Computed values

Crystal  Space group  Case  Method  Remark  Formation energy with Fermi level at valence band top (charge +1) [eV]  Formation energy with Fermi level at valence band top (charge 0) [eV]  Formation energy with Fermi level at valence band top (charge -1) [eV]  Formation energy with Fermi level at valence band top (charge -2) [eV]
YSi3N5  P212121  V on Y's site, in the growth that favours it most  r2SCAN with HSE06 band edges  further charges may be stable  1.71  2.86  5.47  10.23